First-principles data

Calculations on CuV4Se8 (space group F-43m) with DFT (r2SCAN) yield a unit cell volume of 1056 Å³ and a number of atoms in the cell of 52.
Calculations on the Ag-Bi compound Ag4Bi (space group Ccce) with DFT (r2SCAN) yield a unit cell volume of 428.7 Å³, a number of atoms in the cell of 20 and a volume per atom of 21.44 Å³.
With DFT (r2SCAN), we obtain for ordered Zn0.75Hg0.25S (space group P3m1) a unit cell volume (8 atoms) of 168.4 Å³ and a volume per atom of 21.04 Å³.
With rev-vdW-DF2, we obtain for hafnium diselenide (space group P42/nmc) a unit cell volume of 141.9 Å³, a number of formula units Z of 2 and a volume per atom of 23.65 Å³.